Computed values

PbSe2 (lead diselenide) [Pa-3] by r2SCAN and r2SCAN+rVV10 -> electronic contribution to the dielectric constant 11.2, ε_ion 13.0, real part of the refractive index 3.35, birefringence magnitude 0.000, reflectivity below the band gap 0.292, electronic polarizability 17.1 Å³ per formula unit
Hf4TaOs5 [P4/mmm] by DFT (r2SCAN) -> shear modulus G 122 GPa, Young's modulus of elasticity 314 GPa